At the r2SCAN meta-GGA level, Cu3Pd3S8 [R-3m] shows a formation enthalpy of -0.3 eV/atom. At the r2SCAN0+SOC level, Y2AlInO6 [P21/c] shows a calculated E_g^dir of 7.088 eV.